First-principles data

compound	symmetry	system	method	result	expt.
Al3AsP2	I-4m2, tetragonal	-	GFN1-xTB (tight binding)	elastic constant C44 45.47 GPa; Poisson's ratio (Hill average) 0.284; Vickers hardness (empirical estimate) 5.256 GPa; longitudinal speed of sound in a polycrystal 6.414 km/s; transverse speed of sound in a polycrystal 3.521 km/s; elastic Debye temperature 420.4 K	-
Li2ClF	P4/mmm	-	rSCAN	calculated band gap 7.3 eV	-
O4SiTe	Pnma, orthorhombic	-	hybrid DFT (HSE06)	formation energy -1.9 eV per atom	-
rock-salt LaTe	Fm-3m, cubic	(111) in-plane biaxial strain of -4.5%	DFT (PBEsol)	calculated band gap 0.0 eV	unstrained LaTe (NaCl type, Fm-3m): band gap = 0 eV (a metal, no gap)
NbRuAl2	I-4m2	-	DFT (r2SCAN)	resistivity times mean free path, ρλ (in the basal plane) 26.36 10⁻¹⁶ Ω m²; resistivity times mean free path, ρλ (along c) 7.387 10⁻¹⁶ Ω m²	-
F3Mn	C2/c, monoclinic	transition: Curie	r²SCAN+U fit to orders	Curie-Weiss temperature by the fit to orders 216 K; magnon bandwidth by the fit to orders 58 meV; spin-wave stiffness by the fit to orders 52 meV Å²	Curie-Weiss temperature = 8 K (Curie-Weiss fit above about 50 K, magnetic susceptibility)
Hg3UO6	R-3	-	r²SCAN+rVV10	formation energy -1.4 eV per atom	-
Ca2NiO6W	P21/c, monoclinic	-	DFT (r2SCAN)	density 6.09 g/cm³; energy above competing phases -4 meV/atom; cohesive energy 6.02 eV/atom	-